Computed values

[SevenNet-l3i5+D3(BJ) (machine-learned potential)] Bi₄As₂O₃ (space group P3̄m1): unit cell volume = 182.4 Å³, number of atoms in the cell = 9